crystal & symmetry & system & functional & mean lattice thermal conductivity at 300 K by the Boltzmann equation in a learned potential [W/(m K)] & lattice thermal conductivity in its best direction at 300 K by the Boltzmann equation in a learned potential [W/(m K)] & lattice thermal conductivity in its worst direction at 300 K by the Boltzmann equation in a learned potential [W/(m K)] & ratio of the best direction's lattice thermal conductivity to the worst's at 300 K by the Boltzmann equation in a learned potential & mean lattice thermal conductivity with one isotope of each element at 300 K by the Boltzmann equation in a learned potential [W/(m K)] & mean width of the phonons, as a share of their frequency, at 300 K by the Boltzmann equation in a learned potential [%] \\
\hline
Ag2ZnSnS4 & I-4 & temperature: 300 & Boltzmann equation in PET-MAD, on a structure that the potential relaxed and DFT didn't & 0.76 & 0.79 & 0.70 & 1.13 & 0.76 & 4.37 \\